Simulation summary

lanthanum oxyorthosilicate (La₂SiO₅) (#14); r²SCAN; self-trapped hole (STH) level above Ev: 1.66 eV; self-trapped hole (STH) binding energy: 0.655 eV